First-principles data

Crystal  Space group  Method  Theoretical density [g/cm³]  Formation energy ΔE$_{cp}$ relative to the most competing phases [meV/atom]  Cohesive energy (E$_{coh}$) [eV/atom]  Density of states at the Fermi level [per eV per atom]
SnGeC  P$\bar{3}$m1  DFT (r2SCAN)  5.02  185  4.73  0.18